Calculated properties

## tetragonal Y₂PdMn₃Ga₄ in No. 115
PET-OMat-S (machine-learned potential) results
remark: doubtful: it relaxed to a cell whose proportions differ from the given one's by over 8%
volume of the conventional unit cell (Z = 1): 182.9 Å³

## monoclinic Ac₂FeRhO₆ in No. 14
r²SCAN+U results
volume of the conventional unit cell: 256.6 Å³
number of atoms in the cell: 20
volume per atom: 12.83 Å³

## tetragonal RaGaAlSe₄ in No. 125
r²SCAN+rVV10 results
volume of the conventional unit cell (Z = 2): 418.6 Å³

## Rh2VSn in I4/mmm
RPBE results
volume of the conventional unit cell (8 atoms): 126.0 Å³